{"compound": "Y12Zn6Sn", "space_group": "Im-3", "method": "r²SCAN", "ratio of absorption cross-section to particle volume for a small sphere suspended in water at wavelengths of 400 to 700 nm [μm²/μm³]": 23, "ratio of absorption cross-section to particle volume for a small sphere suspended in water at wavelengths of 700 to 1350 nm [μm²/μm³]": 6.0}
{"compound": "monoclinic RbBS₃", "space_group": "P2₁/c", "system": "H interstitial (Hᵢ)", "method": "r²SCAN with HSE06 band edges", "ZPL position for electron capture by a center of charge 0 [eV]": 1.89, "lattice relaxation energy for electron capture by the 0 charge state [eV]": 0.75, "mean energy of the phonons coupled to electron capture by a center of charge 0 [meV]": 47, "lower limit on the Huang–Rhys factor for electron capture by a center of charge 0": 16.1, "classical electron capture barrier for charge state 0 [eV]": 0.43, "vertical emission energy for radiative electron capture by the 0 state [eV]": 1.14}
{"compound": "cubic perovskite ZrBaS₃", "method": "r²SCAN+rVV10", "remark": "without LO-TO splitting", "top zone-centre optical mode [cm-1]": 337}
{"compound": "monoclinic Tl₂Ta₂HP₇O₂₄", "space_group": "P2₁/m", "method": "r²SCAN", "elastic constant C44 [GPa]": 15.3, "elastic constant C55 [GPa]": 24.6, "elastic constant C66 [GPa]": 12.2, "elastic constant C15 [GPa]": -5.1, "elastic constant C25 [GPa]": 5.1, "elastic constant C35 [GPa]": -12.7}
{"compound": "orthorhombic BaOHCl", "space_group": "Pnma", "system": "n-type carriers", "method": "r²SCAN with spin–orbit coupling", "maximum power factor per unit relaxation time (PF/τ) for Seebeck magnitudes ≥ 100 μV/K at room temperature [×10¹⁰ W/(m K² s)]": 3.2, "maximum power factor per unit relaxation time (PF/τ) for Seebeck magnitudes ≥ 100 μV/K at 600 K [×10¹⁰ W/(m K² s)]": 8.8}
{"compound": "Ni2Se3", "space_group": "P-31c", "system": "(2-1-14) surface, slab: large", "method": "RPBE", "RPBE adsorption energy of O [eV]": 1.55, "OOH adsorption energy using the revised PBE functional of Hammer, Hansen and Nørskov [eV]": 4.08, "ΔE(*O) − ΔE(*OOH) (GGA-RPBE) [eV]": -2.54}
{"compound": "orthorhombic indium tin sulfide (InSn₂S₄)", "space_group": "Cmmm", "method": "r²SCAN", "average volume of indium atoms by Bader partitioning [Å³]": 15.3, "average volume of tin atoms by Bader partitioning [Å³]": 19.6, "average volume of sulfur atoms by Bader partitioning [Å³]": 28.4}
{"compound": "trigonal Mn-Fe-Ni compound Mn₂FeNi₉", "space_group": "P3̄m1", "method": "MACE-MPA-0 (machine-learned potential)", "lowest zone-center optical phonon frequency (negative if imaginary) [cm-1]": 126.3}